{"formula": "Sc3Pd12Sn", "sg": "P4/mmm", "xc": "r2SCAN meta-GGA", "distance to the convex hull [meV per atom]": 0.0, "atomisation energy per atom [eV per atom]": 4.81, "DOS at the Fermi level [per eV per atom]": 0.52, "bare electronic specific heat coefficient γ [mJ/(mol K²)]": 19.7, "calculated density [g/cm^3]": 10.07, "DFT+SOC formation energy [eV per atom]": -0.771}